Computed values

Sn2GeSi7 (R3m) by GFN1-xTB (tight binding) → unit cell volume (hexagonal axes) 721.4 Å³, number of formula units Z 3
Pd5PtAu2 (Pbam) by r²SCAN → cell volume (16 atoms) 249.1 Å³